DFT results

We ran HSE06 with spin–orbit coupling on Ta2Ru3Sn2 in R3m and found that its undoped Seebeck coefficient (600 K) is -231 μV/K and its undoped Seebeck coefficient (900 K) is -81 μV/K. When Cd₂OSe in I-42d, no. 122 is calculated with HSE06 with spin–orbit coupling, the undoped Seebeck coefficient (600 K) is -579 μV/K and the undoped Seebeck coefficient (900 K) is -392 μV/K. When NbNiB₂ in Pnma, no. 62 is calculated with r²SCAN with spin–orbit coupling (remark: The undoped crystal's own electrons and holes change the coefficient by 10 μV/K or more up to 10²¹ per cm³ at 300 K, up to 10²¹ at 600 K and up to 10²¹ at 900 K, and the second set's often at heavier doping and lower temperature too. Those values, of which some even have their sign reversed, hang on the overlap, and on giving electrons and holes the same relaxation time. r2SCAN can close a real gap), the undoped Seebeck coefficient (c, 600 K) is 2 μV/K and the undoped Seebeck coefficient (c, 900 K) is 0 μV/K. We ran HSE06 with spin–orbit coupling on hexagonal ZnIn₂S₄ in P-3m1, no. 164 and found that its undoped Seebeck coefficient (600 K) is -676 μV/K and its undoped Seebeck coefficient (900 K) is -438 μV/K. We ran r²SCAN with spin–orbit coupling on NaCuZrS₃ in Cmcm, no. 63 (remark: The undoped crystal's own electrons and holes change the coefficient by 10 μV/K or more up to 10¹⁸ per cm³ at 600 K and up to 10¹⁹ at 900 K, and the second set's often at heavier doping and lower temperature too. Those values hang on the gap, and on giving electrons and holes the same relaxation time. r2SCAN usually makes a gap too narrow. HSE06 gives these bands a gap of 1.40 eV) and found that its undoped Seebeck coefficient (600 K) is 30 μV/K. When CuHg₂InS₄ in Pmn2₁, no. 31 is calculated with r²SCAN with spin–orbit coupling (remark: The undoped crystal's own electrons and holes change the coefficient by 10 μV/K or more up to 10¹⁹ per cm³ at 300 K, up to 10²⁰ at 600 K and up to 10²⁰ at 900 K, and the second set's often at heavier doping and lower temperature too. Those values, of which some even have their sign reversed, hang on the gap, and on giving electrons and holes the same relaxation time. r2SCAN usually makes a gap too narrow. HSE06 gives these bands a gap of 0.73 eV), the undoped Seebeck coefficient (a, 300 K) is -78 μV/K, the undoped Seebeck coefficient (a, 600 K) is -78 μV/K, the undoped Seebeck coefficient (a, 900 K) is -80 μV/K, the undoped Seebeck coefficient (b, 300 K) is -76 μV/K, the undoped Seebeck coefficient (b, 600 K) is -76 μV/K and the undoped Seebeck coefficient (b, 900 K) is -78 μV/K. When CuRhS₂ in R-3m, no. 166 is calculated with r²SCAN with spin–orbit coupling (remark: The undoped crystal's own electrons and holes change the coefficient by 10 μV/K or more up to 10¹⁸ per cm³ at 600 K and up to 10¹⁹ at 900 K, and the second set's often at heavier doping and lower temperature too. Those values, of which some even have their sign reversed, hang on the gap, and on giving electrons and holes the same relaxation time. r2SCAN usually makes a gap too narrow. HSE06 gives these bands a gap of 1.65 eV), the undoped Seebeck coefficient (a, 600 K) is -533 μV/K, the undoped Seebeck coefficient (a, 900 K) is -370 μV/K, the undoped Seebeck coefficient (c, 600 K) is -347 μV/K and the undoped Seebeck coefficient (c, 900 K) is -232 μV/K. We ran r²SCAN with spin–orbit coupling on BaZnZr₂N₄ in Cmcm, no. 63 (remark: The undoped crystal's own electrons and holes change the coefficient by 10 μV/K or more up to 10¹⁹ per cm³ at 900 K, and the second set's often at heavier doping and lower temperature too. Those values hang on the gap, and on giving electrons and holes the same relaxation time. r2SCAN usually makes a gap too narrow. HSE06 gives these bands a gap of 1.49 eV) and found that its undoped Seebeck coefficient (a, 600 K) is -502 μV/K, its undoped Seebeck coefficient (a, 900 K) is -360 μV/K, its undoped Seebeck coefficient (b, 600 K) is -529 μV/K, its undoped Seebeck coefficient (b, 900 K) is -394 μV/K, its undoped Seebeck coefficient (c, 600 K) is -113 μV/K and its undoped Seebeck coefficient (c, 900 K) is -144 μV/K. We ran HSE06 with spin–orbit coupling on Ca₂Pd₂Ge in Fdd2, no. 43 and found that its undoped Seebeck coefficient (300 K) is -21 μV/K, its undoped Seebeck coefficient (600 K) is -15 μV/K and its undoped Seebeck coefficient (900 K) is -5 μV/K. When CaRh₂B₂ in Fddd, no. 70 is calculated with r²SCAN with spin–orbit coupling (remark: The undoped crystal's own electrons and holes change the coefficient by 10 μV/K or more up to 10²¹ per cm³ at 300 K, up to 10²¹ at 600 K and up to 10²¹ at 900 K, and the second set's often at heavier doping and lower temperature too. Those values hang on the overlap, and on giving electrons and holes the same relaxation time. r2SCAN can close a real gap. HSE06 gives these bands no gap), the undoped Seebeck coefficient (c, 300 K) is 32 μV/K, the undoped Seebeck coefficient (c, 600 K) is 53 μV/K and the undoped Seebeck coefficient (c, 900 K) is 62 μV/K. When Bi₂S₃ in C2/m, no. 12 is calculated with r²SCAN with spin–orbit coupling (remark: The undoped crystal's own electrons and holes change the coefficient by 10 μV/K or more up to 10¹⁹ per cm³ at 600 K and up to 10²⁰ at 900 K, and the second set's often at heavier doping and lower temperature too. Those values, of which some even have their sign reversed, hang on the gap, and on giving electrons and holes the same relaxation time. r2SCAN usually makes a gap too narrow. HSE06 gives these bands a gap of 0.62 eV), the undoped Seebeck coefficient (third, 300 K) is -371 μV/K, the undoped Seebeck coefficient (third, 600 K) is 261 μV/K and the undoped Seebeck coefficient (third, 900 K) is 251 μV/K. When Nb₂Se₉ in P-1, no. 2 is calculated with r²SCAN with spin–orbit coupling (remark: The undoped crystal's own electrons and holes change the coefficient by 10 μV/K or more up to 10¹⁸ per cm³ at 600 K and up to 10¹⁹ at 900 K, and the second set's often at heavier doping and lower temperature too. Those values, of which some even have their sign reversed, hang on the gap, and on giving electrons and holes the same relaxation time. r2SCAN usually makes a gap too narrow. HSE06 gives these bands a gap of 1.48 eV), the undoped Seebeck coefficient (600 K) is -530 μV/K and the undoped Seebeck coefficient (900 K) is -396 μV/K. When Sr₃In₂O₆ in I4/mmm, no. 139 is calculated with r²SCAN with spin–orbit coupling, the undoped Seebeck coefficient (900 K) is -359 μV/K. When TaRuP in Pnma, no. 62 is calculated with HSE06 with spin–orbit coupling, the undoped Seebeck coefficient (300 K) is -3 μV/K, the undoped Seebeck coefficient (600 K) is -4 μV/K and the undoped Seebeck coefficient (900 K) is -5 μV/K. We ran r²SCAN with spin–orbit coupling on CuScZrS₄ in Imma, no. 74 (remark: The undoped crystal's own electrons and holes change the coefficient by 10 μV/K or more up to 10¹⁹ per cm³ at 300 K, up to 10²⁰ at 600 K and up to 10²⁰ at 900 K, and the second set's often at heavier doping and lower temperature too. Those values, of which some even have their sign reversed, hang on the gap, and on giving electrons and holes the same relaxation time. r2SCAN usually makes a gap too narrow. HSE06 gives these bands a gap of 0.74 eV) and found that its undoped Seebeck coefficient (300 K) is -69 μV/K, its undoped Seebeck coefficient (600 K) is -22 μV/K and its undoped Seebeck coefficient (900 K) is -13 μV/K. When BeGeAsP in I2₁2₁2₁, no. 24 is calculated with HSE06 with spin–orbit coupling, the undoped Seebeck coefficient (a, 900 K) is -11 μV/K, the undoped Seebeck coefficient (b, 600 K) is 50 μV/K, the undoped Seebeck coefficient (b, 900 K) is 47 μV/K, the undoped Seebeck coefficient (c, 600 K) is 288 μV/K and the undoped Seebeck coefficient (c, 900 K) is 209 μV/K.